First-principles data

r2SCAN meta-GGA run on Pd5AuGa6 (space group Cmmm) finished: volume = 14.9 Å³ per atom